With PBEsol+DMFT, we obtain for the (100) surface of YNiP2 (space group I-4m2) (7.5 Å film) a Sommerfeld coefficient γ of 4.788 mJ/(mol K²).
With r²SCAN, we obtain for tetragonal Sr2IrZn7 (space group P-4m2) a formation energy relative to the convex hull of 75 meV atom⁻¹, an atomization energy per atom of 2.34 eV/atom, a N(EF) of 0.50 per eV per atom, a band-structure Sommerfeld coefficient γ_band of 11.7 mJ/(mol K²), a mass density of 7.04 g cm⁻³ and a DFT+SOC formation energy of -0.239 eV/atom.
Calculations on hexagonal Mg4Ir2GeSi (space group P-6m2) with r²SCAN yield a formation energy relative to the convex hull of 5 meV atom⁻¹, an atomization energy per atom of 4.28 eV/atom, a N(EF) of 0.22 per eV per atom, a band-structure Sommerfeld coefficient γ_band of 4.08 mJ/(mol K²), a mass density of 7.14 g cm⁻³ and a DFT+SOC formation energy of -0.568 eV/atom.
Calculations on Gd5Lu3O12 (space group I212121) with r²SCAN yield a vibrational contribution to the entropy at 50 K of 36 J/(mol K), a vibrational contribution to the entropy at 100 K of 124 J/(mol K), a vibrational contribution to the entropy at 200 K of 306 J/(mol K), a vibrational contribution to the entropy at 298 K of 458 J/(mol K), a vibrational contribution to the entropy at 600 K of 770 J/(mol K) and a vibrational contribution to the entropy at 1000 K of 1018 J/(mol K).
Calculations on tetragonal Bi2Cu2InO4S2 (space group I4/mmm) with r2SCAN+rVV10 yield a formation energy relative to the convex hull of 34 meV atom⁻¹, an atomization energy per atom of 4.13 eV/atom, a N(EF) of 0.23 per eV per atom, a band-structure Sommerfeld coefficient γ_band of 5.9 mJ/(mol K²), a mass density of 7.76 g cm⁻³ and a DFT+SOC formation energy of -1.006 eV/atom.
Calculations on Fe4Co3 (space group C2/m) with r²SCAN yield a formation energy relative to the convex hull of 36 meV atom⁻¹, an atomization energy per atom of 4.86 eV/atom, a N(EF) of 0.39 per eV per atom, a band-structure Sommerfeld coefficient γ_band of 6.51 mJ/(mol K²) and a mass density of 8.30 g cm⁻³.
Calculations on RuZr (space group R-3m) with PBEsol+DMFT yield a Sommerfeld coefficient γ of 1.318 mJ/(mol K²).
Calculations on trigonal BiMgIrO6 (space group P-31c) with r²SCAN yield a vibrational contribution to the entropy at 50 K of 14.4 J/(mol K), a vibrational contribution to the entropy at 100 K of 44.1 J/(mol K), a vibrational contribution to the entropy at 200 K of 112.5 J/(mol K), a vibrational contribution to the entropy at 298 K of 174.6 J/(mol K), a vibrational contribution to the entropy at 600 K of 309.6 J/(mol K) and a vibrational contribution to the entropy at 1000 K of 419.4 J/(mol K).